Hg10SSe8Te in No. 8
functional: Stillinger-Weber (force field)
unit-cell volume: 1133 Å³
number of formula units Z: 2
volume per atom: 28.33 Å³

Ba2SrNBi in P4/mmm
functional: GAM
unit-cell volume: 173.5 Å³
number of atoms in the cell: 5

ordered Sn0.125Si0.875C in No. 156
functional: DFT (r2SCAN)
unit-cell volume (16 atoms): 176.1 Å³

Ga2S3 (gallium(III) sulfide) in No. 44
functional: PET-OMAD-S (machine-learned potential)
unit-cell volume (10 atoms): 212.7 Å³

Tl2OCl3 in No. 164
functional: vdW-DF3-opt2
unit-cell volume (Z = 2): 291.6 Å³

GaNaGeO4 in No. 82
functional: DFT (PBEsol)
unit-cell volume (14 atoms): 200.6 Å³
volume per atom: 14.33 Å³

Hf3SiN2 in P63/mmc
functional: DFT (r2SCAN)
unit-cell volume: 163.7 Å³
number of atoms in the cell: 12

SrAu5 in P6/mmm
functional: SCAN
unit-cell volume: 126.7 Å³
number of atoms in the cell: 6

SnCs2Cl2At2 in No. 139
functional: DFT (r2SCAN)
unit-cell volume: 618.5 Å³
number of atoms in the cell: 14

HgMg2Te3 in No. 144
functional: DFT (r2SCAN)
unit-cell volume: 617.8 Å³
number of atoms in the cell: 18

Cu2ScLuO2Te2 in No. 99
functional: hybrid DFT (HSE06)
unit-cell volume (8 atoms): 140.2 Å³
volume per atom: 17.52 Å³

NaGeO6I in No. 149
functional: LAK
unit-cell volume: 110.4 Å³
number of formula units Z: 1

ScLaSb in No. 139
functional: DFT (r2SCAN)
unit-cell volume (12 atoms): 346.5 Å³

TaLaKCsO5 in No. 129
functional: DFT (r2SCAN)
unit-cell volume: 321.1 Å³
number of atoms in the cell: 18

PdY in No. 63
functional: DFT (r2SCAN)
unit-cell volume: 178.7 Å³
number of atoms in the cell: 8

GeSi2N4 in No. 11
functional: PET-MAD-S 1.6 (machine-learned potential)
unit-cell volume (Z = 2): 153.9 Å³

Ba3SSe2 in No. 164
functional: DFT (r2SCAN)
unit-cell volume (6 atoms): 212.7 Å³

In3Pd2K in No. 166
functional: r2SCAN+rVV10
unit-cell volume (hexagonal axes, 18 atoms): 472.7 Å³

BeGeAs2 in I-42d
functional: PET-MAD-S 1.6 (machine-learned potential)
unit-cell volume (16 atoms): 318.5 Å³

TiCoGa5 in P4/mmm
functional: DFT (PBE)
unit-cell volume: 108.3 Å³
number of formula units Z: 1
volume per atom: 15.46 Å³

Ge7C in No. 215
functional: GFN1-xTB (tight binding)
unit-cell volume (Z = 1): 170.1 Å³

PbSiO4 in P2221
functional: DFT (r2SCAN)
unit-cell volume (Z = 2): 212.1 Å³

CaTi2O4-type magnesium chromite
functional: DFT (PBE)
unit-cell volume (28 atoms): 265.7 Å³

C11b molybdenum disilicide
functional: DFT-LDA
unit-cell volume: 78.50 Å³
number of formula units Z: 2
volume per atom: 13.08 Å³

In2AlN3 in Cmc21
functional: DFT (PBE)
unit-cell volume: 335.4 Å³
number of atoms in the cell: 24

MoTi3Si2 in No. 42
functional: DFT (PBEsol)
unit-cell volume: 354.6 Å³
number of formula units Z: 4

Al5Os6Mn in No. 65
functional: MACE-MPA-0 (machine-learned potential)
unit-cell volume (24 atoms): 325.6 Å³
volume per atom: 13.57 Å³

InSbCl6 in No. 146
functional: r2SCAN+rVV10
unit-cell volume (hexagonal axes): 667.7 Å³
number of formula units Z: 3

Mo2TiSi2C5 in No. 160
functional: MACE-MPA-0 (machine-learned potential)
unit-cell volume (hexagonal axes, 30 atoms): 359.2 Å³

Sn4AgAu in No. 123
functional: PET-OMat-S (machine-learned potential)
unit-cell volume (Z = 1): 156.7 Å³

Sn2HfGeO8 in No. 47
functional: MACE-MPA-0 (machine-learned potential)
unit-cell volume: 143.7 Å³
number of formula units Z: 1

B2 rhodium aluminide in No. 221
functional: DFT (PBEsol)
unit-cell volume (Z = 1): 26.25 Å³